Simulation summary

Within BEEF-vdW, tetragonal AgHg2GaTe4 [I-42m] ((001)-plane biaxial strain: +2.4%) is found to have an energy relative to the unstrained cell of 3.841 meV/atom and a mean in-plane stress, positive in tension of 0.725 GPa.
Within r²SCAN+D3(BJ), Sr2PtH4 [I4/mmm] (+1% biaxial strain in the (001) plane) is found to have an energy relative to the unstrained cell of 0.888 meV/atom and a mean in-plane stress, positive in tension of 0.978 GPa.
Within PBEsol, orthorhombic GeSi2 [Imma] ((001)-plane biaxial strain: -2%) is found to have an energy relative to the unstrained cell of 8.534 meV/atom and a mean in-plane stress, positive in tension of -3.360 GPa.
tetragonal Ti3Cu4 [I4/mmm] ([001] axis strained uniaxially by -0.8%) was studied in SevenNet-l3i5 (machine-learned potential), where its energy relative to the unstrained cell equals 0.360 meV/atom and its uniaxial stress, positive in tension equals -1.050 GPa.
Within PBEsol, tetragonal BeCd3Te4 [I-42m] (shear strain of +3.38% between the [100] and [001] directions) is found to have an energy relative to the unstrained cell of 2.700 meV/atom and a shear stress of 0.841 GPa.
C12H4I4O2S4 [P-1] (+0.5% biaxial strain in the (100) plane) was studied in rVV10, where its energy relative to the unstrained cell equals 0.080 meV/atom and its mean in-plane stress, positive in tension equals 0.157 GPa.
Within r2SCAN, orthorhombic In2TeS [Pmn21] ([001] axis strained uniaxially by +1%) is found to have an energy relative to the unstrained cell of 0.641 meV/atom and a uniaxial stress, positive in tension of 0.691 GPa.
Within r²SCAN+SOC, monoclinic Rb2BiSbO4 [C2] ([100] axis strained uniaxially by +3%) is found to have an energy relative to the unstrained cell of 1.890 meV/atom and a uniaxial stress, positive in tension of 0.950 GPa.
hexagonal ScInSe2 [P63/mmc] ((0001)-plane biaxial strain: -2%) was studied in B1WC, where its energy relative to the unstrained cell equals 6.477 meV/atom and its mean in-plane stress, positive in tension equals -2.018 GPa.
Within r2SCAN, orthorhombic disilicon dinitride oxide (Si2N2O) [Cmc21] ([001] axis strained uniaxially by -0.5%) is found to have an energy relative to the unstrained cell of 0.374 meV/atom and a uniaxial stress, positive in tension of -1.660 GPa.
Within CHGNet 0.3.0 (machine-learned potential), Ga3AlN4 [I-42m] (-1.5% uniaxial strain along [001]) is found to have an energy relative to the unstrained cell of 0.628 meV/atom and a uniaxial stress, positive in tension of -1.361 GPa.
Within WC, cubic TiRuFeGe [F-43m] ([001] axis strained uniaxially by +3%) is found to have an energy relative to the unstrained cell of 10.52 meV/atom and a uniaxial stress, positive in tension of 8.551 GPa.
Within PET-OMat-S (machine-learned potential), cubic calcium metasilicate perovskite [Pm-3m] ([001] axis strained uniaxially by -4.5%) is found to have an energy relative to the unstrained cell of 16.97 meV/atom and a uniaxial stress, positive in tension of -13.34 GPa.
rhombohedral HfSeH2 [R3m] ((0001)-plane biaxial strain: -2.25%) was studied in MACE-MPA-0 (machine-learned potential), where its energy relative to the unstrained cell equals 8.958 meV/atom and its mean in-plane stress, positive in tension equals -5.476 GPa.
Within r²SCAN+rVV10, H6O2ICl [R3m] (-2% biaxial strain in the (0001) plane) is found to have an energy relative to the unstrained cell of 1.231 meV/atom and a mean in-plane stress, positive in tension of -0.661 GPa.
tetragonal ScPt2Ga7 [I4/mmm] (+2.4% biaxial (110) strain at constant perpendicular cell length) was studied in r2SCAN (remark: doubtful), where its energy relative to the unstrained cell equals 14.09 meV/atom.
trigonal MgZn3Se3Te [P3m1] ((11-20)-plane biaxial strain: +1%) was studied in PBEsol, where its energy relative to the unstrained cell equals 1.474 meV/atom and its mean in-plane stress, positive in tension equals 0.957 GPa.
Mo6Al7 [R-3m] (-1% uniaxial strain along [0001]) was studied in PET-OMAD-S (machine-learned potential), where its energy relative to the unstrained cell equals 1.553 meV/atom and its uniaxial stress, positive in tension equals -3.353 GPa.
Within PET-MAD-S 1.6 (machine-learned potential), CdI3 [C2] (+2.4% biaxial strain in the (100) plane, other dimensions held) is found to have an energy relative to the unstrained cell of 2.047 meV/atom and a mean in-plane stress, positive in tension of 0.274 GPa.
Within r2SCAN, tetragonal BeGeN2 [I-42d] (+2.4% biaxial (001) strain at constant perpendicular cell length) is found to have an energy relative to the unstrained cell of 14.24 meV/atom and a mean in-plane stress, positive in tension of 10.22 GPa.
Within PET-OMat-S (machine-learned potential), orthorhombic Zn7S3Te4 [Imm2] (shear strain of +4.5% between the [001] and [100] directions) is found to have an energy relative to the unstrained cell of 5.377 meV/atom and a shear stress of 1.513 GPa.
Within PBEsol, wurtzite gallium phosphide [P63mc] ((11-20)-plane biaxial strain: -2.25%) is found to have an energy relative to the unstrained cell of 12.71 meV/atom and a mean in-plane stress, positive in tension of -4.322 GPa.
A sheet of CdBr2 (-1% uniaxial strain in its plane, at right angles to a shortest lattice vector) was studied in BLYP, where its energy relative to the unstrained cell equals 0.468 meV/atom and its uniaxial stress, positive in tension equals -0.199 N/m.
Within BEEF-vdW, trigonal Al2B2P3As [P3m1] (shear strain of +3% between the [0001] and [11-20] directions) is found to have an energy relative to the unstrained cell of 2.140 meV/atom and a shear stress of 1.371 GPa.
Within PBEsol, orthorhombic BiMoN3 [Cmcm] (-3% biaxial (001) strain at constant perpendicular cell length) is found to have an energy relative to the unstrained cell of 26.48 meV/atom and a mean in-plane stress, positive in tension of -11.09 GPa.
Within GFN1-xTB (tight binding), β-tin [I41/amd] ((100)-plane biaxial strain: +0.8%) (remark: doubtful) is found to have an energy relative to the unstrained cell of -112.5 meV/atom and a mean in-plane stress, positive in tension of -8.511 GPa.
trigonal selenium [P3121] (-3% biaxial (10-10) strain at constant perpendicular cell length) was studied in PET-OMat-S+D3(BJ) (machine-learned potential), where its energy relative to the unstrained cell equals 10.66 meV/atom and its mean in-plane stress, positive in tension equals -2.429 GPa.
tetragonal MoFeIr2 [P4/mmm] ([001] axis strained uniaxially by +1.2%) was studied in MACE-MPA-0 (machine-learned potential), where its energy relative to the unstrained cell equals 2.548 meV/atom and its uniaxial stress, positive in tension equals 4.875 GPa.
Within PET-OMAD-S (machine-learned potential), BN [F-43m] (+3.6% uniaxial strain along [001]) is found to have an energy relative to the unstrained cell of 15.14 meV/atom and a uniaxial stress, positive in tension of 23.49 GPa.
scheelite-type NaO4I [I41/a] (+0.5% biaxial strain in the (001) plane) was studied in PBEsol, where its energy relative to the unstrained cell equals 0.023 meV/atom and its mean in-plane stress, positive in tension equals 0.301 GPa.
Within r2SCAN, rhombohedral Hg5Se4Te [R3m] ((0001)-plane biaxial strain: -1.5%) is found to have an energy relative to the unstrained cell of 3.433 meV/atom and a mean in-plane stress, positive in tension of -1.172 GPa.
Within PET-OMat-S (machine-learned potential), tetragonal calcium titanate ([001] axis strained uniaxially by -2.25%) is found to have an energy relative to the unstrained cell of 5.691 meV/atom and a uniaxial stress, positive in tension of -7.146 GPa.